film of DyH₂ (111) on InGaP₂ (100) [zincblende (110)] by r2SCAN+rVV10 (remark: this method failed a lab check: work of separation) => ideal work of separation 1.36 J/m²
Pd deposited on Ge (111) by r2SCAN => energy per unit interface area -3.21 J/m²